Compound  Symmetry  Theory  V/N [A^3/atom]
orthorhombic Pb2Sr3Ra  Pmc21  r²SCAN  42
monoclinic CoBr2·4H2O  P21/c  r2SCAN+U+rVV10  11